Q: What does r²SCAN give for Ba₃In₂Si₂ [Immm]?
A: The maximum ρλ over the transport axes is 395 ×10⁻¹⁶ Ω m².

Task: estimate the r²SCAN result for Sc₂PtGa₃ [Pmm2].
Answer: maximum ρλ over the transport axes 34.3 ×10⁻¹⁶ Ω m²

Task: estimate the r²SCAN result for NiPdPtAl [Pmmm].
Answer: maximum ρλ over the transport axes 14.0 ×10⁻¹⁶ Ω m² and degree of spin polarization of the current 5 %

Task: estimate the r²SCAN result for ScTiNi4Ga2 [P-6m2].
Answer: maximum ρλ over the transport axes 20.7 ×10⁻¹⁶ Ω m²